DFT results

1. Cu2NiTi (P2_1/m): PBEsol cell volume V (Z = 2) 97.52 Å³
2. GaFe3Nb2 (P6_3/mmc): r2SCAN volume of the unit cell (Z = 2) 166.3 Å³
3. MoWS2Se2 (Pm): GFN1-xTB (tight binding) unit cell volume 218.8 Å³, number of formula units Z 2
4. SnHg2CdTe4 (I-4): SG4 volume of the conventional unit cell 592.0 Å³, number of formula units Z 2
5. Be2MgAs2 (P-3m1): LAK unit cell volume 80.39 Å³, number of formula units Z 1, volume per atom 16.08 Å³
6. Sr2CN2BrI (Cm): PBEsol unit cell volume (Z = 2) 345.0 Å³, volume per atom 24.65 Å³
7. TlGeI3 (Pm-3m): PET-OMat-S (machine-learned potential) unit cell volume 207.8 Å³, number of formula units Z 1
8. Hg4Te3Se (P-43m): Stillinger-Weber (force field) unit-cell volume 258.0 Å³, number of formula units Z 1
9. LiNi2Co (P4/mmm): WC volume of the conventional unit cell 44.24 Å³, number of formula units Z 1
10. K2TeIBr3 (Fmm2): HSE06 cell volume (Z = 4) 1112 Å³
11. OsMg2Sc3 (P-3m1): r2SCAN unit cell volume 118.7 Å³, number of atoms in the cell 6
12. V2Hf2C3 (C2/m): r2SCAN unit cell volume (14 atoms) 169.0 Å³
13. BaO4 (C2/c): PBEsol unit cell volume 274.3 Å³, number of atoms in the cell 20
14. AlIn4As5 (R3m): PBE unit cell volume (hexagonal axes) 850.5 Å³, number of formula units Z 3
15. Zn4MgO5 (I-4m2): PBEsol+U unit-cell volume (20 atoms) 217.3 Å³
16. GaTi2 (P6_3/mmc): r2SCAN volume of the unit cell (6 atoms) 96.72 Å³